{"compound": "cubic Sr₃LaP₃", "space_group": "P2₁3", "method": "r²SCAN+rVV10 shifted to the HSE06 gap", "optical absorption coefficient for vertical transitions at a wavelength of 589 nm [per μm]": 6.1, "η_max of an ideal 0.5 μm thick solar cell (direct transitions only) [%]": 25.7}
{"compound": "cubic Cs₄U₃NpS₁₂", "space_group": "Im3̄m", "method": "r²SCAN+rVV10 shifted to the HSE06 gap", "optical absorption coefficient for vertical transitions at a wavelength of 589 nm [per μm]": 27, "η_max of an ideal 0.5 μm thick solar cell (direct transitions only) [%]": 30.9}
{"compound": "Ag3NbTe4", "space_group": "P-43m", "method": "r²SCAN+rVV10 shifted to the HSE06 gap", "optical absorption coefficient for vertical transitions at a wavelength of 589 nm [per μm]": 0.14, "η_max of an ideal 0.5 μm thick solar cell (direct transitions only) [%]": 13.0}
{"compound": "cubic Cs₂TlAlH₆", "space_group": "Fm3̄m", "method": "r²SCAN shifted to the HSE06 gap with spin–orbit coupling", "optical absorption coefficient for vertical transitions at a wavelength of 589 nm [per μm]": 1.7, "η_max of an ideal 0.5 μm thick solar cell (direct transitions only) [%]": 15.4}
{"compound": "Cs2NaCuCl6", "space_group": "Fm-3m", "method": "r²SCAN+rVV10 shifted to the HSE06 gap", "optical absorption coefficient for vertical transitions at a wavelength of 589 nm [per μm]": 43, "η_max of an ideal 0.5 μm thick solar cell (direct transitions only) [%]": 24.4}
{"compound": "Ba2FeRuO6", "space_group": "Fm-3m", "method": "r²SCAN+U shifted to the HSE06 gap", "optical absorption coefficient for vertical transitions at a wavelength of 589 nm [per μm]": 0.00, "η_max of an ideal 0.5 μm thick solar cell (direct transitions only) [%]": 10.5}
{"compound": "cubic BiRhSe", "space_group": "P2₁3", "method": "r²SCAN shifted to the HSE06 gap", "optical absorption coefficient for vertical transitions at a wavelength of 589 nm [per μm]": 73, "η_max of an ideal 0.5 μm thick solar cell (direct transitions only) [%]": 18.2}